Simulation summary

Formula & Symmetry & Functional & Result \\
\hline
WTi2IrO8 & Cmm2 & r²SCAN & unit cell volume (Z = 2) 259.8 Å³ \\
Ba3RuO5 & C2/m & r²SCAN & conventional cell volume (Z = 8) 1200 Å³ \\